First-principles data

Crystal & Symmetry & Method & Shear modulus [GPa] & Young's modulus [GPa] & Poisson ratio & Density [g/cm³] & Hydrostatic bulk modulus [GPa] & Universal anisotropy index \\
\hline
CaZnSi & P63/mmc & r²SCAN & 49.5 & 117 & 0.18 & 3.51 & 56.1 & 0.74 \\